First-principles data

Crystal  Space group  Case  Functional  Remark  Transition level ε(2+/1+) measured from the VBM [eV]  Transition level ε(2+/1+) measured down from the CBM [eV]  Transition level ε(1+/0) measured from the VBM [eV]  Transition level ε(1+/0) measured down from the CBM [eV]  Transition level ε(0/2−) measured from the VBM [eV]  Transition level ε(0/2−) measured down from the CBM [eV]
HgCdO2  C2/m  Hg vacancy  r2SCAN with HSE06 band edges  The perfect crystal gains by a distortion that a defect or a carrier set off in another calculation, so it is probably unstable at 0 K, and these numbers are for the undistorted form  0.51  1.42  1.64  0.30  1.70  0.24